## monoclinic Sr$_5$O$_9$As$_2$ in P2$_1$, #4
HSE06 hybrid DFT results
total magnetic moment per formula unit: 0.00 Bohr magnetons

## orthorhombic InAuRb$_2$ in Cmcm, #63
r2SCAN meta-GGA results
total magnetic moment per formula unit: 0.00 Bohr magnetons

## rhombohedral MnCdSSe in R3m, #160
AM05 results
remark: not the ground state
total magnetic moment per formula unit: 5.00 Bohr magnetons

## orthorhombic FeSrOS in I2$_1$2$_1$2$_1$, #24
r2SCAN meta-GGA results
total magnetic moment per formula unit: 0.00 Bohr magnetons

## orthorhombic Ru$_2$PuSi$_2$ in Fmmm, #69
PBEsol+SOC results
remark: not the ground state
total magnetic moment per formula unit: 0.00 Bohr magnetons

## orthorhombic MoFeO₃ in Pnma, No. 62
r2SCAN+U results
remark: the magnetic order is undecided
total magnetic moment per formula unit: 2.0 Bohr magnetons

## orthorhombic KSiON in Cmce, #64
r2SCAN meta-GGA results
total magnetic moment per formula unit: 0.00 Bohr magnetons

## monoclinic TiV$_2$NaF$_{11}$ in C2/m, #12
r2SCAN meta-GGA results
total magnetic moment per formula unit: 0.00 Bohr magnetons

## orthorhombic CdPd$_2$Sr$_2$ in Immm, #71
r2SCAN meta-GGA results
total magnetic moment per formula unit: 0.00 Bohr magnetons

## monoclinic TlBaCaY(C$_2$O$_4$)$_4$·8H$_2$O in C2, #5
r2SCAN+rVV10 results
total magnetic moment per formula unit: 0.00 Bohr magnetons

## tetragonal Al$_3$FeMn$_2$ in P4/mmm, #123
r2SCAN meta-GGA results
total magnetic moment per formula unit: 2.98 Bohr magnetons

## orthorhombic CuNd₃Si₃ in Imm2, No. 44
DFT (PBEsol) results
remark: 4f moments left out
total magnetic moment per formula unit: 0.00 Bohr magnetons

## monoclinic SnCoFe in P2$_1$/m, #11
r2SCAN meta-GGA results
total magnetic moment per formula unit: 4.49 Bohr magnetons

## cubic HfMg$_2$O$_4$ in Fd-3m, #227
r2SCAN meta-GGA results
total magnetic moment per formula unit: 0.00 Bohr magnetons

## hexagonal SnRhLa in P-62m, #189
r2SCAN meta-GGA results
total magnetic moment per formula unit: 0.00 Bohr magnetons

## tetragonal Au$_2$LaGe$_2$ in I4/mmm, #139
r2SCAN meta-GGA results
total magnetic moment per formula unit: 0.00 Bohr magnetons